monoclinic NbO<sub>8</sub>Sc<sub>2</sub>Ta in C2, monoclinic by PBEsol → cell volume 259.9 Å³, number of atoms in the cell 24, volume per atom 10.83 Å³
Cu2Zn3O5 in Imm2 by SevenNet-l3i5 (machine-learned potential) → cell volume (Z = 2) 243.5 Å³, volume per atom 12.18 Å³
orthorhombic B<sub>2</sub>CNi<sub>2</sub>Th in Fmmm, orthorhombic by PBEsol → cell volume 269.0 Å³, number of formula units Z 4, volume per atom 11.21 Å³
tetragonal CV<sub>6</sub>Zn<sub>2</sub> in I4/mmm, tetragonal by PET-OMat-S (machine-learned potential) → cell volume (18 atoms) 233.0 Å³, volume per atom 12.94 Å³
tetragonal K<sub>2</sub>NbO<sub>6</sub>Ta in I4mm, tetragonal by MACE-MPA-0 (machine-learned potential) → cell volume 267.6 Å³, number of formula units Z 2, volume per atom 13.38 Å³
cubic CaF<sub>6</sub>Si in Fm-3m, cubic by PET-MAD-S 1.6 (machine-learned potential) → cell volume (32 atoms) 488.3 Å³
delafossite CuN<sub>2</sub>Ta in R-3m, rhombohedral by r²SCAN → cell volume (hexagonal axes) 149.1 Å³, number of formula units Z 3, volume per atom 12.42 Å³
triclinic Cu<sub>4</sub>Pb<sub>4</sub>SSe<sub>4</sub>Te in P-1, triclinic by MACE-MPA-0 (machine-learned potential) → cell volume 342.6 Å³, number of formula units Z 1
cubic CMg<sub>2</sub>OSc<sub>6</sub> in Fm-3m, cubic by MS0 → cell volume 762.3 Å³, number of atoms in the cell 40
rhombohedral Bi<sub>2</sub>SSe<sub>2</sub> in R-3m, rhombohedral by r2SCAN+D4 → cell volume (hexagonal axes, 15 atoms) 424.8 Å³
trigonal SSeW in P3m1, trigonal by GFN1-xTB (tight binding) → cell volume (12 atoms) 214.3 Å³
Zn2HfTiN4 in Pm by HSE06+D3 → cell volume (8 atoms) 88.40 Å³
hexagonal IMoSb in P-6m2, hexagonal by rev-vdW-DF2 → cell volume (Z = 2) 145.3 Å³, volume per atom 24.22 Å³
cubic C<sub>4</sub>Ta<sub>3</sub>W in Pm-3m, cubic by PET-OMAD-S (machine-learned potential) → cell volume 86.19 Å³, number of formula units Z 1
tetragonal Ag<sub>2</sub>BaGe<sub>2</sub> in I4/mmm, tetragonal by PBEsol → cell volume 221.1 Å³, number of formula units Z 2, volume per atom 22.11 Å³
orthorhombic Cl<sub>4</sub>CoCs<sub>5</sub>F<sub>4</sub> in Cmmm, orthorhombic by r²SCAN → cell volume (28 atoms) 826.8 Å³